Simulation summary

crystal  symmetry  system  functional  result
elpasolite K₂LiAlH₆  -  -  r²SCAN  minimum optical phonon frequency ω_min at the Γ point (imaginary modes negative) 154.6 cm-1; average high-frequency dielectric constant 3.263; n_avg (long-wavelength limit, mean over directions) 1.806; refractive index difference ne − no 0.000
Zr₆CN₅  P-3m1, No. 164  -  r²SCAN+SOC  calculated electronic band gap 0.00 eV
Ca2HfS4  Cmmm  (010) surface, ending in half a plane of HfS2 over S  r²SCAN  change in distance of the outermost Hf atoms from the slab midplane on relaxation -0.32 Å; change in distance of the outermost S atoms from the slab midplane on relaxation -0.01 Å
Fe₂Co₃Ga  P-3m1, No. 164  -  r²SCAN, from the optical spectrum  plasma frequency of the Drude term 5.50 eV